First-principles data

formula, symmetry, method, unit-cell parameter a [angstrom], cell parameter along the b axis [angstrom], length of lattice vector c [angstrom], unit-cell angle β [°]
LuCd₄O₁₀B₃, Cm, rVV10, 8.013, 15.913, 3.487, 99.70